Calculated properties

With r2SCAN, we obtain for Cs3Rh2H9 [P63/mmc, no. 194] an electron DOS effective mass of 5.0 m_0, an electron effective density of states (Nc) at 300 K of 2.8e+20 per cm³, an energy offset of the second conduction band from the first of 0.16 eV, an effective hole mass of 21 m_0, a hole density-of-states effective mass of 10 m_0 and an effective density of states in the valence band at 300 K of 8.4e+20 per cm³.
With HSE06, we obtain for tetragonal HfO2 (-0.8% strain applied along the [110] axis) a me* of 0.84 m_0.